First-principles data

At the DFT-r2SCAN level, cubic perovskite BaRuO3 [Pm-3m] shows a wavelength (dip in reflectance) of 710 nm and a reflectance (dip in reflectance) of 5 %.

At the DFT-PBEsol level, O substituting for N in Ba2IrGaN [P4/mmm] (12.5% O) shows a density of states within about 0.4 eV of the Fermi level of 0.579 states/eV per atom.